Calculated properties

ScPd$_5$Sn in P4/mmm; r²SCAN; absorption of a small sphere in water (400 to 700 nm) 12 μm²/μm³; absorption of a small sphere in water (700 to 1350 nm) 3.3 μm²/μm³
ErCo₄B in P6/mmm, #191; r²SCAN; absorption of a small sphere in water (400 to 700 nm) 15 μm²/μm³; absorption of a small sphere in water (700 to 1350 nm) 4.1 μm²/μm³
CaMgNi$_2$In$_4$ in Amm2; r²SCAN; absorption of a small sphere in water (400 to 700 nm) 15 μm²/μm³; absorption of a small sphere in water (700 to 1350 nm) 5.7 μm²/μm³
HfAgIn$_2$ in P4/mmm; r²SCAN; absorption of a small sphere in water (400 to 700 nm) 10 μm²/μm³; absorption of a small sphere in water (700 to 1350 nm) 4.6 μm²/μm³
BaMg$_2$Zn in R3m; r²SCAN; absorption of a small sphere in water (400 to 700 nm) 22 μm²/μm³; absorption of a small sphere in water (700 to 1350 nm) 7.2 μm²/μm³
Nb$_3$Mo$_2$Au in P4/mmm; r²SCAN; absorption of a small sphere in water (400 to 700 nm) 10 μm²/μm³; absorption of a small sphere in water (700 to 1350 nm) 3.2 μm²/μm³
NaCl-type GdTe; r2SCAN+rVV10; absorption of a small sphere in water (400 to 700 nm) 29 μm²/μm³; absorption of a small sphere in water (700 to 1350 nm) 10 μm²/μm³
BaNi$_2$Ir in R3m; r²SCAN; absorption of a small sphere in water (400 to 700 nm) 16 μm²/μm³; absorption of a small sphere in water (700 to 1350 nm) 2.7 μm²/μm³